r2SCAN run on La5AgSn3 (P63/mcm) finished: zz component of the Ag electric-field-gradient tensor in its principal axis system = -0.76 ×10²¹ V/m², Ag-site field-gradient asymmetry parameter = 0.00, zz component of the Sn electric-field-gradient tensor in its principal axis system = 5.48 ×10²¹ V/m², Sn-site field-gradient asymmetry parameter = 0.57
r2SCAN run on CoIrSb₆ (C2/m, monoclinic) finished: zz component of the Co electric-field-gradient tensor in its principal axis system = -2.00 ×10²¹ V/m², Co-site field-gradient asymmetry parameter = 0.44, modulus of the cobalt nuclear quadrupole coupling e²Qq/h = 20.3 MHz, max. NQR freq. (Co) = 4.26 MHz